Crystal  Space group  Functional  Electric field gradient Vzz at N [×10²¹ V/m²]  ηQ(N)  N NQCC (absolute value) [MHz]  max. NQR freq. (N) [MHz]  Electric field gradient Vzz at Cl [×10²¹ V/m²]  ηQ(Cl)
chloroaniline  Pnma  r2SCAN+rVV10  -9.18  0.19  4.54  3.62  34.0  0.07